Simulation summary

germanium selenide (GeSe) (space group Cmcm), orbitals: Ge Se / r²SCAN+D4 / depth of the highest occupied state below the vacuum level in an isolated layer: 4.78 eV / vacuum level offset ΔE_vac between the two sides of an isolated layer: 0.00 eV / computed band gap shift of the free-standing single layer relative to the bulk: 0.00 eV / areal magnetization of an isolated monolayer: 0 μB per nm² / area-normalized exfoliation energy: 15.3 meV/Å^2
TiTaSe₄ (space group P2/m) / r²SCAN+rVV10 / depth of the highest occupied state below the vacuum level in an isolated layer: 5.07 eV / vacuum level offset ΔE_vac between the two sides of an isolated layer: 0.00 eV / computed band gap shift of the free-standing single layer relative to the bulk: 0.00 eV / areal magnetization of an isolated monolayer: 0 μB per nm² / area-normalized exfoliation energy: 22.7 meV/Å^2